Boltzmann equation in r²SCAN+U predicts that Sr₃Fe₂O₅ (#71) (remark: without scattering by spins) has a ratio of κ_ph along the most conductive direction to that along the least conductive (300 K, Boltzmann equation, r²SCAN+U) of 1.52, a lattice thermal conductivity along the least conductive direction at 300 K (BTE, r2SCAN+U) of 4.51 W/(m K) and an average lattice thermal conductivity at 300 K (r2SCAN+U) of 5.52 W/(m K).